Computed values

We ran r²SCAN on Sc$_{2}$PtSi [P2$_{1}$/m, no. 11] and found that its unscreened Drude plasma frequency ħω_p is 2.16 eV, its smallest principal Drude plasma energy ħω_p is 0.85 eV, its lowest bulk plasmon energy is 14.35 eV, its LSPR quality factor −ε′/ε″ (λ = 633 nm) is 0.04, its percentage of solar radiation absorbed by an opaque slab is 44 % and its VLT (10 nm film) is 27 %.
We ran r²SCAN on La$_{2}$Cu$_{7}$Al$_{3}$ [P2/m, no. 10] and found that its unscreened Drude plasma frequency ħω_p is 4.40 eV, its smallest principal Drude plasma energy ħω_p is 3.91 eV, its lowest bulk plasmon energy is 13.00 eV, its LSPR quality factor −ε′/ε″ (λ = 633 nm) is 0.45, its percentage of solar radiation absorbed by an opaque slab is 36 % and its VLT (10 nm film) is 34 %.
When In$_{5}$Ga$_{3}$ [Cmmm, no. 65] is calculated with r²SCAN, the unscreened Drude plasma frequency ħω_p is 9.52 eV, the smallest principal Drude plasma energy ħω_p is 8.91 eV, the lowest bulk plasmon energy is 11.79 eV, the LSPR quality factor −ε′/ε″ (λ = 633 nm) is 3.0, the percentage of solar radiation absorbed by an opaque slab is 8 % and the VLT (10 nm film) is 12 %.
We ran r²SCAN on Zr$_{5}$MoRh$_{4}$ [P4/mmm, no. 123] and found that its unscreened Drude plasma frequency ħω_p is 4.55 eV, its smallest principal Drude plasma energy ħω_p is 3.02 eV, its lowest bulk plasmon energy is 11.68 eV, its LSPR quality factor −ε′/ε″ (λ = 633 nm) is 0.17, its percentage of solar radiation absorbed by an opaque slab is 40 % and its VLT (10 nm film) is 27 %.
When Zr5Ru4Au [P4/mmm] is calculated with r²SCAN, the unscreened Drude plasma frequency ħω_p is 4.05 eV, the smallest principal Drude plasma energy ħω_p is 2.61 eV, the lowest bulk plasmon energy is 12.37 eV, the percentage of solar radiation absorbed by an opaque slab is 43 %, the VLT (10 nm film) is 24 % and the bandwidth of hyperbolic dispersion is 0.00 eV.
When Y3InTe [P21/m] is calculated with r²SCAN+rVV10, the unscreened Drude plasma frequency ħω_p is 2.15 eV, the smallest principal Drude plasma energy ħω_p is 1.52 eV, the lowest bulk plasmon energy is 13.76 eV, the percentage of solar radiation absorbed by an opaque slab is 52 %, the VLT (10 nm film) is 38 % and the bandwidth of hyperbolic dispersion is 0.00 eV.
We ran r²SCAN on Pd$_{8}$AgZn$_{2}$ [C2/m, no. 12] and found that its unscreened Drude plasma frequency ħω_p is 4.07 eV, its smallest principal Drude plasma energy ħω_p is 3.62 eV, its LSPR quality factor −ε′/ε″ (λ = 633 nm) is 0.52, its percentage of solar radiation absorbed by an opaque slab is 33 %, its VLT (10 nm film) is 26 % and its bandwidth of hyperbolic dispersion is 0.00 eV.
We ran r²SCAN on Li2Mg2PdCuSn2 [P-4m2] and found that its unscreened Drude plasma frequency ħω_p is 4.93 eV, its smallest principal Drude plasma energy ħω_p is 4.50 eV, its lowest bulk plasmon energy is 1.40 eV, its width of the transparent region above the plasmon frequency is 0.00 eV, its percentage of solar radiation absorbed by an opaque slab is 46 % and its VLT (10 nm film) is 24 %.
We ran r²SCAN on BaPtGe2Si [I4mm] and found that its unscreened Drude plasma frequency ħω_p is 4.90 eV, its smallest principal Drude plasma energy ħω_p is 4.31 eV, its lowest bulk plasmon energy is 12.97 eV, its percentage of solar radiation absorbed by an opaque slab is 44 %, its VLT (10 nm film) is 30 % and its bandwidth of hyperbolic dispersion is 0.00 eV.
When Sc$_{6}$Ir$_{5}$Ag [Immm, no. 71] is calculated with r²SCAN, the unscreened Drude plasma frequency ħω_p is 3.80 eV, the smallest principal Drude plasma energy ħω_p is 2.91 eV, the lowest bulk plasmon energy is 12.60 eV, the LSPR quality factor −ε′/ε″ (λ = 633 nm) is 0.55, the percentage of solar radiation absorbed by an opaque slab is 39 % and the VLT (10 nm film) is 41 %.
We ran r²SCAN on NiPd$_{3}$Ge$_{4}$ [Pm, no. 6] and found that its unscreened Drude plasma frequency ħω_p is 4.94 eV, its smallest principal Drude plasma energy ħω_p is 4.39 eV, its lowest bulk plasmon energy is 17.90 eV, its percentage of solar radiation absorbed by an opaque slab is 41 %, its VLT (10 nm film) is 20 % and its bandwidth of hyperbolic dispersion is 0.00 eV.
We ran r²SCAN on La$_{8}$InGa$_{2}$ [C2/m, no. 12] and found that its unscreened Drude plasma frequency ħω_p is 2.26 eV, its smallest principal Drude plasma energy ħω_p is 1.87 eV, its lowest bulk plasmon energy is 10.16 eV, its LSPR quality factor −ε′/ε″ (λ = 633 nm) is 0.31, its percentage of solar radiation absorbed by an opaque slab is 34 % and its VLT (10 nm film) is 19 %.
When BaRhZnGa$_{2}$ [P4/mmm, no. 123] is calculated with r²SCAN, the unscreened Drude plasma frequency ħω_p is 3.28 eV, the smallest principal Drude plasma energy ħω_p is 2.97 eV, the lowest bulk plasmon energy is 12.22 eV, the percentage of solar radiation absorbed by an opaque slab is 54 %, the VLT (10 nm film) is 24 % and the bandwidth of hyperbolic dispersion is 0.00 eV.
We ran r²SCAN on Ca$_{2}$Rh$_{3}$Ge [R$\bar{3}$m, no. 166] and found that its unscreened Drude plasma frequency ħω_p is 4.14 eV, its smallest principal Drude plasma energy ħω_p is 3.70 eV, its lowest bulk plasmon energy is 10.77 eV, its LSPR quality factor −ε′/ε″ (λ = 633 nm) is 0.33, its percentage of solar radiation absorbed by an opaque slab is 38 % and its VLT (10 nm film) is 23 %.
When Ag$_{2}$ZnAl$_{2}$ [C2/c, no. 15] is calculated with r²SCAN, the unscreened Drude plasma frequency ħω_p is 6.86 eV, the smallest principal Drude plasma energy ħω_p is 5.64 eV, the lowest bulk plasmon energy is 12.23 eV, the LSPR quality factor −ε′/ε″ (λ = 633 nm) is 0.32, the percentage of solar radiation absorbed by an opaque slab is 27 % and the VLT (10 nm film) is 10 %.
When SrRuSi$_{3}$ [I4mm, no. 107] is calculated with r²SCAN, the unscreened Drude plasma frequency ħω_p is 4.39 eV, the smallest principal Drude plasma energy ħω_p is 3.89 eV, the lowest bulk plasmon energy is 16.07 eV, the LSPR quality factor −ε′/ε″ (λ = 633 nm) is 0.59, the percentage of solar radiation absorbed by an opaque slab is 37 % and the VLT (10 nm film) is 33 %.
When BaCu$_{8}$P$_{4}$ [I4/m, no. 87] is calculated with r²SCAN, the unscreened Drude plasma frequency ħω_p is 3.43 eV, the smallest principal Drude plasma energy ħω_p is 2.76 eV, the lowest bulk plasmon energy is 14.61 eV, the percentage of solar radiation absorbed by an opaque slab is 56 %, the VLT (10 nm film) is 35 % and the bandwidth of hyperbolic dispersion is 0.00 eV.
We ran r²SCAN on Pd$_{8}$Si$_{2}$As [C2/m, no. 12] and found that its unscreened Drude plasma frequency ħω_p is 4.76 eV, its smallest principal Drude plasma energy ħω_p is 3.79 eV, its lowest bulk plasmon energy is 17.42 eV, its LSPR quality factor −ε′/ε″ (λ = 633 nm) is 0.05, its percentage of solar radiation absorbed by an opaque slab is 41 % and its VLT (10 nm film) is 25 %.
When Ti3TlN [Pm-3m] is calculated with r²SCAN, the unscreened Drude plasma frequency ħω_p is 1.08 eV, the lowest bulk plasmon energy is 12.75 eV, the percentage of solar radiation absorbed by an opaque slab is 47 %, the VLT (10 nm film) is 20 % and the mean imaginary dielectric constant ε₂ due to interband transitions at wavelengths of 800 to 2500 nm is 33.
We ran r²SCAN on Hf3Sn [P63/mmc] and found that its unscreened Drude plasma frequency ħω_p is 3.21 eV, its smallest principal Drude plasma energy ħω_p is 2.91 eV, its lowest bulk plasmon energy is 17.43 eV, its LSPR quality factor −ε′/ε″ (λ = 633 nm) is 0.10, its percentage of solar radiation absorbed by an opaque slab is 42 % and its VLT (10 nm film) is 26 %.
We ran r²SCAN on BaCuAl$_{2}$ [R$\bar{3}$m, no. 166] and found that its unscreened Drude plasma frequency ħω_p is 4.36 eV, its smallest principal Drude plasma energy ħω_p is 3.11 eV, its lowest bulk plasmon energy is 10.69 eV, its percentage of solar radiation absorbed by an opaque slab is 50 %, its VLT (10 nm film) is 39 % and its bandwidth of hyperbolic dispersion is 0.00 eV.
We ran r²SCAN on NiP4 [P21/c] and found that its unscreened Drude plasma frequency ħω_p is 4.12 eV, its smallest principal Drude plasma energy ħω_p is 3.17 eV, its percentage of solar radiation absorbed by an opaque slab is 52 %, its VLT (10 nm film) is 39 %, its bandwidth of hyperbolic dispersion is 0.00 eV and its mean imaginary dielectric constant ε₂ due to interband transitions at wavelengths of 800 to 2500 nm is 21.
We ran r²SCAN on YAg$_{3}$In$_{2}$ [C2/m, no. 12] and found that its unscreened Drude plasma frequency ħω_p is 3.98 eV, its smallest principal Drude plasma energy ħω_p is 3.05 eV, its lowest bulk plasmon energy is 10.97 eV, its LSPR quality factor −ε′/ε″ (λ = 633 nm) is 0.53, its percentage of solar radiation absorbed by an opaque slab is 35 % and its VLT (10 nm film) is 26 %.
We ran r²SCAN+rVV10 on Ca$_{2}$SnP [Cmcm, no. 63] and found that its unscreened Drude plasma frequency ħω_p is 3.22 eV, its smallest principal Drude plasma energy ħω_p is 0.61 eV, its lowest bulk plasmon energy is 13.32 eV, its percentage of solar radiation absorbed by an opaque slab is 50 %, its VLT (10 nm film) is 30 % and its bandwidth of hyperbolic dispersion is 1.53 eV.